Computed values

With ensemble Monte Carlo (on r²SCAN's valleys corrected by HSE06), we obtain for chalcopyrite CuAlSe2 [I-42d] a relative decrease in electron velocity between the peak-velocity field and twice that field of 25 %, an electron peak velocity v_peak of 1.82 10⁷ cm/s, an electric field to reach 90% of the maximum electron drift velocity of 19 kV/cm, a Monte Carlo electron mobility along the field of 1400 cm²/Vs, a field E_peak of maximum electron drift velocity of 26 kV/cm and an average electron energy at 100 kV/cm of 0.583 eV.